Simulation summary

With r²SCAN, we obtain for Ba2Zr7O16 in R-3 an isochoric heat capacity CV at T = 50 K of 62 J/(mol K), an isochoric heat capacity CV at T = 100 K of 192 J/(mol K), an isochoric heat capacity CV at T = 200 K of 390 J/(mol K), an isochoric heat capacity CV at T = 298 K of 488 J/(mol K), an isochoric heat capacity CV at T = 600 K of 582 J/(mol K) and an isochoric heat capacity CV at T = 1000 K of 608 J/(mol K).
With r²SCAN, we obtain for Ca2Zr7O16 in R-3 an entropy of lattice vibrations at 50 K of 18 J/(mol K), an entropy of lattice vibrations at 100 K of 95 J/(mol K), an entropy of lattice vibrations at 200 K of 288 J/(mol K), an entropy of lattice vibrations at 298 K of 460 J/(mol K), an entropy of lattice vibrations at 600 K of 838 J/(mol K) and an entropy of lattice vibrations at 1000 K of 1140 J/(mol K).